Calculated properties

* In2B2PSb3 (P-4m2): DFT-PBEsol volume of the unit cell 185.0 Å³, number of atoms in the cell 8, volume per atom 23.13 Å³
* AgMn2AlO4 (#121): DFT (r2SCAN) (remark: not the ground state) volume of the unit cell (16 atoms) 206.3 Å³
* W6CdSiSe6 (P-6): GFN1-xTB (tight binding) volume of the unit cell 283.5 Å³, number of formula units Z 1
* Cr4O3(AsO4)2 (P-1): r2SCAN+U volume of the unit cell (Z = 1) 181.1 Å³